DFT results

At the r²SCAN+rVV10 with HSE06 band edges level, the RbH(100)/MgAl2O4(100) interface shows a ΔE_v (film relative to the substrate) of 3.17 eV and a ΔE_c (film relative to the substrate) of -0.195 eV.
At the HSE06 level, C replacing N (site 1 of 7) in Ta3Nb4N7 (tantalum niobium nitride) in No. 38 (7.14% C substitution) shows a density of states N(E) averaged over approximately E_F ± 0.4 eV of 0.161 states/eV per atom.
At the HSE06 level, S on O's site next to Sn on Ga's site in beta-Ga2O3 in C2/m (remark: S_O–Sn_Ga(+5) may not be converged) shows a (5+/3+) transition level above the valence band of 0.77 eV and a (5+/3+) transition level below the conduction band of 3.42 eV.
At the r2SCAN level, RbYO2 (rubidium yttrium oxide) in No. 166 shows an E above hull of 0.0 meV atom⁻¹, an E_coh per atom of 5.59 eV atom⁻¹ and a crystal density of 5.02 g/cm^3.
At the PET-MAD-S 1.6 (machine-learned potential) level, intermetallic RbK2Cu3Bi2 in No. 166 shows a bulk modulus of 21 GPa.
According to r²SCAN+rVV10, RuWO6 (ruthenium tungsten oxide) in No. 148 has a largest atomic magnetic moment of 0.70 μB, a μ_0M_s of 0.00 T, a modulus of the electron spin polarization P(E_F) of 0.00 % and an energy of the lowest non-ferromagnetic order relative to the ferromagnetic state of -22 meV per magnetic atom.
At the r2SCAN level, Y3Al3Si2 (yttrium aluminum silicide) in No. 63 shows a bare Drude plasma energy of 2.97 eV, a lowest plasmon energy of 14.62 eV, a total solar absorptance of an opaque surface of 47 %, a fraction of daylight transmitted by a 10-nm-thick film of 23 %, a hyperbolic bandwidth of 0.00 eV and an absorptive part ε_2 of the interband dielectric function averaged from 800 to 2500 nm of 28.
At the r2SCAN level, L10 NiPt in P4/mmm shows a crystal density of 16.06 g/cm^3, a ΔE vs. competing phases of -14 meV atom⁻¹, an E_coh per atom of 5.27 eV atom⁻¹ and a DOS at the Fermi level of 1.00 per eV per atom.
At the r²SCAN+D3(BJ)-ATM level, InO4P in No. 141 shows a theoretical largest energy gap near the Fermi level of 3.975 eV and a theoretical gap between the highest occupied and lowest unoccupied levels of 3.975 eV. Experimentally, InO4P (orthorhombic, Cmcm) has a band gap of 4.5 eV.
According to r²SCAN with HSE06 band edges, Cr replacing Ga in quartz-type AsGaO4 (at the chemical potential limit most favorable to the defect) has a defect formation energy E^f for a mid-gap Fermi level of 0.90 eV.
According to r²SCAN+rVV10, CaSnSiS4 in P21/m has a hole DOS mass m_dh of 1.1 mₑ, a valence-band effective DOS at 300 K of 3e+19 cm⁻³ and a ΔE(VB1–VB2) of 0.27 eV.
At the r²SCAN+U level, Ag4Co2F9 (silver cobalt fluoride) in No. 15 shows a local magnetic moment on Co of 2.75 μB.
According to r²SCAN, from the Fermi surface, Li2Si in R-3m has a ⟨ω_p⟩ of 4.15 eV.
At the r2SCAN level, Ge→Bi substitution at the NiGe(001)/Ge(001) junction interface (1.03×10¹⁴/cm²) (remark: the contact is strongly strained; the reference site may not be converged; an idealized interface; this method failed its lab check) shows a segregation energy relative to bulk germanium of -1.44 eV, a ΔE_seg (NiGe bulk → interface) of -1.37 eV and a transfer energy from bulk Ge to bulk NiGe of -0.07 eV.
At the r²SCAN+rVV10 level, α-Fe (411) shows a work function φ of 3.91 eV. Experimentally, Fe (Im-3m) has a work function of 4.67 eV.
According to r2SCAN, rutile-type O2Os has an Os 5d projected DOS at the Fermi level (states/eV per Os atom) of 0.75 and an O 2p projected DOS at the Fermi level (states/eV per O atom) of 0.14.
At the r²SCAN+U level, ZrVSi2O7 in C2 (at 300 K) shows a frequency below which phonons contribute 50% of κ_L in 100 nm grains of 93 cm-1 and a frequency below which phonons contribute 90% of κ_L in 100 nm grains of 296 cm-1.
At the PBEsol+DMFT at 600 K with a fixed double counting level, intermetallic Co2Sn in No. 63 shows a share of the density of states projected onto magnetic ions at the poorer gap edge in dynamical mean-field theory (0 if there is no gap or a wide band sets it) of 0.00 %.
At the r²SCAN+U and HSE06 level, FeO6S2 in No. 2 shows a wavenumber ν̃ of the most intense IR line of 1193 cm-1, an intensity of the strongest IR band of 1122 km/mol, a total integrated IR intensity of 5644 km/mol and a highest polar LO phonon frequency of 1282 cm-1.
According to r2SCAN, In3Ga2F9 (indium gallium fluoride) in No. 167 has a crystal density of 4.72 g/cm^3.
At the r2SCAN level, MnFeCoGa in I-4m2 (3 + 3 superlattice) shows a density of states N(E) averaged over approximately E_F ± 0.4 eV of 0.578 states/eV per atom, a DOS spin polarization near E_F of -35.22 % and a maximum site-projected spin moment of 3.695 μB.
At the r2SCAN level, BaCaO12P4 in No. 14 (T = 300 K) shows a frequency below which phonons contribute 90% of κ_L in 100 nm grains of 471 cm-1.
According to HSE06, Tl3Mg2CoF9 (thallium magnesium cobalt fluoride) in No. 164 has a theoretical smallest valence-to-conduction band separation at the same k-point of 5.01 eV and a theoretical band-gap energy (incl. SOC) of 5.00 eV.
According to r²SCAN+rVV10, CaTe(100) on AgLaOS(001) has a W_sep of 0.91 J/m², a closest atomic contact across the interface of 2.70 Å and an interface dipole of -0.98 eV.
According to r²SCAN with HSE06 band edges, O replacing S in beta-In2S3 (lattice site 16h, frac. coords 0 0.01 0.08, in the growth limit where the defect forms most readily) has a defect formation energy E^f for a mid-gap Fermi level of 0.60 eV.
At the PBEsol+DMFT level, Fe2Pt3Ni in P4/mmm shows a maximum PM-phase persistent d-shell moment of 2.671 μB and a largest instantaneous d-electron local moment of 2.875 μB.
At the a dielectric-dependent hybrid+SOC level, the Sr0.5Ba0.5HfO3/Pb0.5Ca0.5SnO3 interface, coherently strained to (001)-oriented PrScO3 shows a ΔE_v (first layer relative to the second layer) of -1.139 eV, a theoretical band gap E_g of the first layer of 6.011 eV and a theoretical band gap E_g of the second layer of 3.302 eV.
According to r2SCAN, RbRhF4 (rubidium rhodium fluoride) in No. 15 has a DOS effective mass m_d* of the conduction band of 5.8 mₑ, an effective density of states in the conduction band at 300 K of 3.5e+20 cm⁻³, an energy offset of the second conduction band from the first of 0.83 eV, a valence-band hole effective mass of 6.8 mₑ, a hole DOS mass m_dh of 16 mₑ and a valence-band effective DOS at 300 K of 1.6e+21 cm⁻³.
According to r2SCAN, intermetallic MoCo3 in No. 139 (at the lattice parameters of MoPt3) (remark: doubtful) has a ⟨d_NN⟩ of 2.746 Å and a mean bond length between the Co site and its 12 nearest neighbours of 2.782 Å.
At the r²SCAN+rVV10 level, amorphous SiH (atomic ratio Si:H = 74:26, 2.096 g/cm3) (remark: a learned potential made the glass) shows an isochoric specific heat capacity from harmonic phonons at 100 K of 0.314 J g⁻¹ K⁻¹, an isochoric specific heat capacity from harmonic phonons at 150 K of 0.488 J g⁻¹ K⁻¹, an isochoric specific heat capacity from harmonic phonons at 200 K of 0.630 J g⁻¹ K⁻¹, an isochoric specific heat capacity from harmonic phonons at 250 K of 0.736 J g⁻¹ K⁻¹, an isochoric specific heat capacity from harmonic phonons at 300 K of 0.814 J g⁻¹ K⁻¹ and an isochoric specific heat capacity from harmonic phonons at 400 K of 0.913 J g⁻¹ K⁻¹.
According to HSE06, kesterite Cu2GeS4Zn ((110)-plane biaxial strain: +1.5%) has a lowest optical phonon frequency at Γ (imaginary shown as negative) of 74.19 cm-1.
At the r2SCAN level, CuIrO4 (copper iridium oxide) in No. 65 shows a DOS at the Fermi level of 0.302 per eV per atom.